We ran DFT (r2SCAN) on HgCa2O2I2 in C2/m, no. 12 and found that its average distance from the I site to its 18 nearest neighbors is 3.780 angstrom.